First-principles data

Formula & Space group & System & Theory & Calculated least direct gap [eV] \\
\hline
Ca2Ga2TaN5 & P1 & no spin & DFT (r2SCAN) & 1.49 \\